{"compound": "Fe3Co4Al", "space_group": "P4/mmm", "method": "r²SCAN, quasi-harmonic to first order, at constant pressure, with the electrons' part, if any", "heat capacity at constant pressure at 300 K (r2SCAN) [J/(mol K)]": 180.8}
{"compound": "MgRhAl3", "space_group": "Pnma", "method": "r2SCAN", "E_above_hull [meV/atom]": 87, "atomization energy per atom [eV/atom]": 4.06, "density of states at the Fermi energy [per eV per atom]": 0.33, "bare Sommerfeld coefficient [mJ/(mol K²)]": 3.95, "density [g cm⁻³]": 4.06}
{"compound": "RuMnHf2", "space_group": "P4/mmm", "method": "r2SCAN", "E_above_hull [meV/atom]": 85, "atomization energy per atom [eV/atom]": 5.98, "density of states at the Fermi energy [per eV per atom]": 0.62, "bare Sommerfeld coefficient [mJ/(mol K²)]": 5.80, "density [g cm⁻³]": 12.62, "DFT+SOC formation energy [eV/atom]": -0.430}
{"compound": "YTa6Sn6", "space_group": "P6/mmm", "method": "r2SCAN", "E_above_hull [meV/atom]": 0.0, "atomization energy per atom [eV/atom]": 5.73, "density of states at the Fermi energy [per eV per atom]": 0.16, "bare Sommerfeld coefficient [mJ/(mol K²)]": 4.9, "density [g cm⁻³]": 11.42, "DFT+SOC formation energy [eV/atom]": -0.244}
{"compound": "BaSrRh2In4", "space_group": "Amm2", "method": "r2SCAN", "E_above_hull [meV/atom]": 5, "atomization energy per atom [eV/atom]": 3.63, "density of states at the Fermi energy [per eV per atom]": 0.45, "bare Sommerfeld coefficient [mJ/(mol K²)]": 8.56, "density [g cm⁻³]": 7.36}
{"compound": "Pd2MnTe3", "space_group": "P21/m", "method": "r²SCAN+rVV10", "E_above_hull [meV/atom]": 133, "atomization energy per atom [eV/atom]": 3.62, "density of states at the Fermi energy [per eV per atom]": 0.57, "bare Sommerfeld coefficient [mJ/(mol K²)]": 8.04, "density [g cm⁻³]": 7.66, "DFT+SOC formation energy [eV/atom]": -0.301}
{"compound": "BiRhLa", "space_group": "P-62m", "method": "r2SCAN", "E_above_hull [meV/atom]": 29, "atomization energy per atom [eV/atom]": 4.75, "density of states at the Fermi energy [per eV per atom]": 0.44, "bare Sommerfeld coefficient [mJ/(mol K²)]": 3.12, "density [g cm⁻³]": 10.23, "DFT+SOC formation energy [eV/atom]": -0.837}
{"compound": "Ni3Te4", "space_group": "C2/m", "system": "on the lattice of Sn3Te4", "method": "PBEsol+DMFT", "electronic specific heat coefficient [mJ/(mol K²)]": 16.338}
{"compound": "La6As3Te2Se", "space_group": "C2/m", "method": "r²SCAN+rVV10", "E_above_hull [meV/atom]": 10, "atomization energy per atom [eV/atom]": 5.49, "density of states at the Fermi energy [per eV per atom]": 0.42, "bare Sommerfeld coefficient [mJ/(mol K²)]": 11.8, "density [g cm⁻³]": 6.29, "DFT+SOC formation energy [eV/atom]": -1.962}
{"compound": "RuMgAs", "space_group": "P4/nmm", "method": "PBEsol+DMFT", "electronic specific heat coefficient [mJ/(mol K²)]": 5.523}
{"compound": "Ni7Hf4Ge6", "space_group": "Im-3m", "method": "r2SCAN", "E_above_hull [meV/atom]": 68, "atomization energy per atom [eV/atom]": 5.36, "density of states at the Fermi energy [per eV per atom]": 0.71, "bare Sommerfeld coefficient [mJ/(mol K²)]": 28.6, "density [g cm⁻³]": 10.71, "DFT+SOC formation energy [eV/atom]": -0.577}
{"compound": "tantalum triselenide (TaSe3)", "space_group": "P21/m", "method": "r²SCAN+rVV10", "E_above_hull [meV/atom]": 0.0, "atomization energy per atom [eV/atom]": 4.87, "density of states at the Fermi energy [per eV per atom]": 0.15, "bare Sommerfeld coefficient [mJ/(mol K²)]": 1.44, "density [g cm⁻³]": 7.94, "DFT+SOC formation energy [eV/atom]": -0.758}